{"formula": "As6Sn2Sr3Th2", "sg": "No. 164", "xc": "HSEsol", "volume of the unit cell [Å³]": 365.3, "number of atoms in the cell": 13, "volume per atom [Å³]": 28.10}
{"formula": "CaMg14VO16", "sg": "Pmmm", "xc": "r²SCAN+U", "volume of the conventional unit cell [Å³]": 310.1, "number of atoms in the cell": 32}
{"formula": "MgSc2O", "sg": "R-3m", "xc": "vdW-DF3-opt1", "volume of the unit cell (hexagonal axes) [Å³]": 201.9, "number of atoms in the cell": 12}
{"formula": "AsGaInP", "sg": "No. 156", "xc": "PBE", "volume of the unit cell [Å³]": 201.0, "number of formula units Z": 2}